{"compound": "Fe2PdAl3", "space_group": "P-3m1", "method": "HISS", "remark": "doubtful: the cells may be in different spin or electronic states, so their differences needn't come from the stated change", "E_mix (ref. FeAl and PdAl, both Pm3̄m) [meV atom⁻¹]": 210.5}
{"compound": "Ir(111)/ZrO₂(111) (baddeleyite type) interface", "method": "r²SCAN+rVV10 with HSE06 band edges", "Schottky barrier Φn [eV]": 1.93}
{"compound": "Zr₃TaC", "space_group": "Pm3̄m, No. 221", "method": "TM", "formation energy per atom [eV per atom]": -0.20}
{"compound": "CsK2NpO4", "space_group": "C2/m", "method": "r²SCAN+U", "energy above the convex hull [meV atom⁻¹]": 31, "crystal density [g cm⁻³]": 5.27}
{"compound": "KSr₂Nb₃O₉", "space_group": "P3̄m1, No. 164", "method": "r2SCAN", "DOS at the Fermi level [per eV per atom]": 0.21}
{"compound": "CaLaIr₄Ga₄", "space_group": "P4/mmm, No. 123", "method": "r2SCAN", "optical dielectric constant (real part, 633 nm)": 0.14, "ε2 at 633 nm": 18}
{"compound": "BaRhInSn", "space_group": "R3m, No. 160", "method": "PET-OMat-S (machine-learned potential)", "formation energy per atom [eV per atom]": -0.46}
{"compound": "a-Sb₄₆S₅₄ (at.%)", "method": "r²SCAN+rVV10", "remark": "a learned potential made the glass; its conductivities tend to be high", "minimum thermal conductivity κ_min at room temperature from the Cahill model [W/m-K]": 0.31, "high-temperature limit of the Cahill-Pohl minimum thermal conductivity [W/m-K]": 0.31, "longitudinal sound velocity vl [km s⁻¹]": 2.50, "transverse acoustic velocity [km s⁻¹]": 1.35}
{"compound": "Sc₅CuGa₄", "space_group": "P4/mmm, No. 123", "method": "r2SCAN", "PDOS(EF) of scandium 3d orbitals per eV per atom of Sc": 0.81, "PDOS(EF) of copper 3d orbitals per eV per atom of Cu": 0.24, "PDOS(EF) of gallium 4s orbitals per eV per atom of Ga": 0.023, "PDOS(EF) of gallium 4p orbitals per eV per atom of Ga": 0.19}
{"compound": "terbium tetraboride", "space_group": "P4/mbm, No. 127", "method": "revPBE", "G (polycrystalline average) [GPa]": 140, "isotropic modulus of elasticity E [GPa]": 330, "Poisson's ratio (polycrystalline average)": 0.183, "single-crystal elastic constant C11 [GPa]": 432, "single-crystal elastic constant C12 [GPa]": 75.5, "single-crystal elastic constant C13 [GPa]": 33.1}
{"compound": "HfMoP", "space_group": "P6̄2m, No. 189", "method": "PBEsol+SOC", "resistivity ρ at 300 K [uOhm cm]": 50.0}
{"compound": "CdGaSbSe", "space_group": "R3m, No. 160", "system": "(011̄8) surface plane, outermost layer Se, subsurface CdGaSb, from the bulk band edges", "method": "HSE06", "E_vac − E_VBM [eV]": 5.27}
{"compound": "double perovskite LiSm₂OsO₆", "method": "HSE06", "remark": "4f levels left out", "computed direct band gap [eV]": 2.42}
{"compound": "strontium thiogallate", "space_group": "Fddd, No. 70", "method": "r2SCAN", "computed bandgap [eV]": 3.27, "experiment": "band gap = 4.4 eV (orthorhombic)"}
{"compound": "Mg2(SO4)S", "space_group": "C2/m", "method": "r²SCAN+rVV10", "computed bandgap [eV]": 2.26}
{"compound": "Mg₅In₄Bi", "space_group": "P4/mmm, No. 123", "method": "r2SCAN", "CIE 1976 lightness": 91, "a* coordinate in CIELAB color space": 0.00, "yellowness (b*)": 2, "C*": 2}
{"compound": "Ag₃BiTe₄", "space_group": "I4̄2m, No. 121", "method": "LDA", "volume per atom [Å^3/atom]": 31.4}
{"compound": "Zr₆As₂N", "space_group": "C2/m, No. 12", "method": "r2SCAN", "optical dielectric constant (real part, 633 nm)": 4.7, "ε2 at 633 nm": 23}
{"compound": "R-3m KPrO2(10-14) on Pbcn BiVO4(010)", "method": "r²SCAN+rVV10", "work of separation [J/m^2]": 1.00, "shortest interatomic distance across the interface [Å]": 2.13, "interface dipole Δ [eV]": -2.45}
{"compound": "Ta₆₈B₃₂ amorphous alloy (at.%)", "method": "r2SCAN", "remark": "a learned potential made the glass; this method failed its lab check", "thermal conductivity κ at 600 K [W/m-K]": 8.65}
{"compound": "RbNbSBr₄", "space_group": "C2, No. 5", "method": "r²SCAN+SOC", "bandgap (r2SCAN, SOC included) [eV]": 1.83}
{"compound": "LaPt₂Si₂", "space_group": "P4/nmm, No. 129", "method": "r2SCAN", "rate of change of the top mode's frequency with pressure [cm-1/GPa]": 3.5, "−∂ln ν/∂ln V for the topmost phonon mode": 1.54, "minimum mode Grüneisen parameter γ_min (ω ≥ 50 cm-1)": 0.6, "K [GPa]": 152}
{"compound": "Y₃CuAl₃Sn₂", "space_group": "P6̄2m, No. 189", "method": "r2SCAN", "average interband ε₂ between 800 and 2500 nm": 21}
{"compound": "BaAg₂HfSe₄", "space_group": "I222, No. 23", "method": "HSE06", "high-frequency relative permittivity": 6.42, "refraction index": 2.53, "n_max − n_min": 0.108, "sub-gap reflectivity R": 0.188, "optical polarizability [Å³ per formula unit]": 34.0}
{"compound": "Pmmn CrSBr(001)/Pa3̄ MgSe₂(100) heterointerface", "method": "r²SCAN+rVV10 with HSE06 band edges", "barrier height for holes going from CrSBr to MgSe₂ [eV]": -1.12, "barrier height for electrons going from MgSe₂ to CrSBr [eV]": -2.05}
{"compound": "Zn₂Au₂O₃", "space_group": "C2/m, No. 12", "method": "r2SCAN", "crystal density [g cm⁻³]": 10.13, "E_compound − E_competing phases [meV atom⁻¹]": 56, "cohesive energy [eV per atom]": 3.54, "N(EF) [per eV per atom]": 0.07}
{"compound": "Fe₂Co₅Ni", "space_group": "I4/mmm, No. 139", "system": "uniaxially strained by -3% along [001]", "method": "HSE06", "computed bandgap [eV]": 0.00}
{"compound": "TiFe6Ga", "space_group": "Cmmm", "method": "r2SCAN", "nearest-neighbour Fe–Fe distance [Å]": 2.50, "nearest-neighbour bond length d(Fe–Ga) [Å]": 2.52, "nearest-neighbour bond length d(Ti–Fe) [Å]": 2.52}
{"compound": "Rb₃Tl₃MgCl₈", "space_group": "R3̄m, No. 166", "method": "r²SCAN+rVV10", "energy above the convex hull [meV atom⁻¹]": 57, "cohesive energy [eV per atom]": 3.27, "crystal density [g cm⁻³]": 3.82, "heat of formation with spin-orbit effects included [eV per atom]": -1.775}
{"compound": "BaHfGe2O7", "space_group": "C2", "method": "r2SCAN", "energy above the convex hull [meV atom⁻¹]": 49, "cohesive energy [eV per atom]": 5.91, "crystal density [g cm⁻³]": 6.02, "heat of formation with spin-orbit effects included [eV per atom]": -2.634}
{"compound": "La8Zn", "space_group": "I4/mmm", "method": "r2SCAN", "PDOS(EF) of lanthanum 5d orbitals per eV per atom of La": 1.22, "PDOS(EF) of lanthanum 4f orbitals per eV per atom of La": 0.14, "PDOS(EF) of zinc 3d orbitals per eV per atom of Zn": 0.015}
{"compound": "Zn₂TiF₈", "space_group": "C2/m, No. 12", "method": "r2SCAN", "formation energy per atom [eV per atom]": -3.04}